Calculated properties

Ca2Al2Sn2O9 in Pbcn, La on Ca's site, in the growth that favours it most | r2SCAN with HSE06 band edges (remark: further charges may be stable) | energy of formation for net charge +1 with the electron chemical potential at the VBM: -3.01 eV | energy of formation for net charge -1 with the electron chemical potential at the VBM: 6.98 eV
RbLiIrCl6 in P-31m, trigonal | DFT-r2SCAN | D_calc: 3.578 g/cc | average nearest-neighbor distance ⟨dNN⟩: 2.531 Å | lattice parameter along the a axis: 6.257 Å | c: 13.62 Å